Computed values

Compound & Space group & Case & Method & Defect's donor level by HSE06, below the conduction-band bottom [eV] & Defect's acceptor level by HSE06, above the valence-band top [eV] & Defect's deepest level by HSE06, from the nearer band edge [eV] \\
\hline
LaInN$_{2}$ & Pna2$_{1}$, orthorhombic & magnesium on the indium site & the study of a defect in HSE06 (with r2SCAN's lattice and size correction) & 1.50 & 0.81 & 0.81 \\